First-principles data

DFT (PBEsol) gives K2SnHfSe4 in #2 a formation energy from the elements of -1.0 eV per atom. HSE06 hybrid DFT predicts that WGeSi in #22 (remark: doubtful: it includes the strain energy of another functional's geometry) has a formation energy from the elements of 0.0 eV per atom. r2SCAN meta-GGA gives SrCrTeO6 in #149 a formation energy from the elements of -2.1 eV per atom. SevenNet-l3i5 (machine-learned potential) gives KO2Cl in #63 a formation energy from the elements of -0.7 eV per atom.